formula & symmetry & system & theory & remark & result \\
\hline
CaHfN2 & R-3m, rhombohedral & ordered P2/m structure & DFT (PBEsol) & - & configurational energy (R-3m ordering taken as zero) -0.001 meV/atom \\
Y2Pd5Ag & I4/mmm, tetragonal & - & DFT (r2SCAN) & - & Bader volume averaged over Y sites 13.4 Å^3; Bader volume averaged over Pd sites 19.0 Å^3; Bader volume averaged over Ag sites 18.0 Å^3 \\
BaScSi & P4/nmm, tetragonal & - & DFT (r2SCAN) & - & resistivity–mean free path product along the worst axis 39.5 ×10⁻¹⁶ Ω m²; spin polarization of the current 21 % \\
Sc2Rh4ZnIn & R-3m, rhombohedral & - & DFT (r2SCAN) & - & lightness in the CIE L*a*b* color space 73; a* coordinate in CIELAB color space 7; CIE 1976 b* coordinate 0.00; metric chroma C*ab 7 \\
Ti2Al2N & R-3m, rhombohedral & - & DFT (r2SCAN) & - & density 3.784 g/cm^3; mean nearest-neighbour distance 2.293 Å; unit-cell parameter a 2.972 Å; cell parameter along the c axis 28.17 Å; mean Al–neighbor distance (10 nearest neighbors) 2.884 Å \\
Ca3Ga2P4 & C2/c, monoclinic & C-on-P substitution, 8f site at (0.15, 0.09, 0.94), most favorable growth conditions for the defect & r2SCAN with HSE06 band edges & - & defect formation energy E^f for a mid-gap Fermi level 1.97 eV \\
Au2SiS3 & P-1, triclinic & gap: HSE06, wavelength: 589, thickness: 500 & r2SCAN+rVV10 with independent particles and HSE06's gap & - & polarization-dependent absorption edge shift 0.25 eV; absorption coefficient at 589 nm 0.00 per μm; theoretical maximum solar cell efficiency for a film 500 nm thick 1.6 %; independent-particle electronic dielectric constant 5.52; constringence 14.6 \\
HgCd3Se3Te & P3m1 & - & DFT (PBEsol) & - & volume 29.7 A^3/atom \\
cubic In2O3 & - & Ga-C pair (Ga_In–C_O) & DFT (r2SCAN) & C_O–Ga_In(+6) may not be converged; C_O(+6) may not be converged & pairing energy ((C_O-Ga_In)^{+6} from C_O^{+6} + Ga_In^{0}, energy cost of separating the pair) 1.67 eV \\
HfZrSbAs & P-6m2, hexagonal & (11-20) slab, thickness t = 7.7 Å & DFT (PBEsol) & - & γ_surf 1.57 J m⁻² \\
hexagonal TlInS2(10-10)/rhombohedral NaInS2(10-14) interface, fit 3 & - & - & r2SCAN+rVV10 & - & separation work 0.402 J m⁻²; shortest nearest-neighbor distance across the interface 2.68 Å; interfacial dipole shift -0.644 eV \\
P6/mmm YbSi2(11-20) on P-3m1 ZrTe2(0001) & - & - & r2SCAN+rVV10 & - & separation work 0.60 J m⁻²; shortest nearest-neighbor distance across the interface 3.41 Å; CPD -1.05 eV \\
Sc2InAl & P4/mmm, tetragonal & - & DFT (r2SCAN) & - & ΔHf -0.51 eV atom⁻¹ \\
Cs3RbCl4 & Cmmm, orthorhombic & - & r2SCAN+rVV10 shifted to the HSE06 gap & - & refractive index extrapolated to infinite wavelength 1.57; ε∞ 2.46; RI at 589 nm 1.59; Δn (long-wavelength limit) 0.000; birefringence value (Δn) at λ = 589 nm 0.000; constringence 49 \\
W2N3 & P31 & - & DFT (r2SCAN) & - & 5d-projected local density of states at the Fermi level per eV per tungsten atom 0.049; 2p-projected local density of states at the Fermi level per eV per nitrogen atom 0.012 \\
MnPd5Zn6 & Immm, orthorhombic & - & DFT (r2SCAN) & - & intraband plasma frequency 5.71 eV; root-mean-square Fermi velocity 8.23 ×10⁵ m/s; ρ0λ product 13.7 ×10⁻¹⁶ Ω m²; smallest intraband plasma frequency 4.53 eV; largest principal plasma frequency 6.96 eV; ρλ along the most favorable axis 10.1 ×10⁻¹⁶ Ω m² \\
CaGaAlSe2TeS & P1 & - & TPSSh & - & calculated energy band gap 2.86 eV \\
body-centered cubic Pb & - & - & DFT (r2SCAN) & - & λ_dip (reflectance) 530 nm; R_min at the reflectivity dip 64 % \\
La2Co2Al & Immm, orthorhombic & - & DFT (PBEsol) & - & ΔHf -0.23 eV atom⁻¹ \\
Na2Cu2ThS4 & C2/m & - & DFT (r2SCAN) & - & energy above the convex hull 28 meV/atom; E_coh 4.41 eV atom⁻¹; density 4.70 g/cm^3; ΔHf (incl. SOC) -1.330 eV atom⁻¹ \\
Ag2ZnIn7 & I4/mmm, tetragonal & - & DFT (r2SCAN) & - & volume 23.7 A^3/atom \\
Mn3Co20B6 & Fm-3m, cubic & - & DFT (r2SCAN) & - & average vibrational frequency of the manganese atoms 201 cm^-1; average vibrational frequency of the cobalt atoms 221 cm^-1; average vibrational frequency of the boron atoms 492 cm^-1 \\
YCuOS & P21, monoclinic & - & DFT (r2SCAN) & - & hole eff. mass (b direction) 1.5 m0; effective mass of holes at 2° to the a-axis 1.7 m0; valence-band hole effective mass at an angle of 2° to the reciprocal axis c* 7.9 m0 \\
Na5(CN2)3 & Im-3m, cubic & - & DFT (r2SCAN) & - & average partial charge on sodium by Bader partitioning 0.88 e; average partial charge on carbon by Bader partitioning 1.66 e; average partial charge on nitrogen by Bader partitioning -1.56 e \\
Au7GaSn2Sb2 & I4/mmm, tetragonal & neutral Sn-on-Au antisite (6-fold site), supercell size: 24 atoms, reference: pure elements & DFT (PBEsol) & doubtful & E_form 0.31 eV \\
FePd2 & Immm, orthorhombic & - & DFT (r2SCAN) & - & site-projected magnetic moment of Fe 3.43 Bohr magnetons; site-projected magnetic moment of Pd 0.29 Bohr magnetons \\
BiMoS3 & P21/c, monoclinic & - & r2SCAN+rVV10 & - & ΔHf -0.62 eV atom⁻¹ \\
LiBaCeBr6 & P-31c, trigonal & - & r2SCAN+U & - & opposite-spin valence band edge below the VBM 1.40 eV; energy separation between the spin-up and spin-down conduction band minima 0.86 eV \\
NaBNH5 & Pbca, orthorhombic & - & r2SCAN+rVV10 shifted to the HSE06 gap & - & refractive index extrapolated to infinite wavelength 1.55; ε∞ 2.41; RI at 589 nm 1.57; Δn (long-wavelength limit) 0.013; birefringence value (Δn) at λ = 589 nm 0.016; constringence 49 \\
ZrIr2Cu & P4/mmm, tetragonal & - & DFT (r2SCAN) & - & shear elastic modulus 103 GPa; elastic modulus (E) 269 GPa; Poisson's ratio 0.31; density 14.9 g/cm^3; bulk modulus B 235 GPa; elastic anisotropy index Aᵁ 0.27 \\
TiCu5Zn4 & P4/mmm, tetragonal & - & DFT (r2SCAN) & - & shear elastic modulus 41.3 GPa; elastic modulus (E) 112 GPa; Poisson's ratio 0.36; density 8.13 g/cm^3; bulk modulus B 136 GPa; elastic anisotropy index Aᵁ 11 \\
TaRuIrPt & Pmmm, orthorhombic & - & DFT (r2SCAN) & - & interband ε2 averaged over 800–2500 nm 24 \\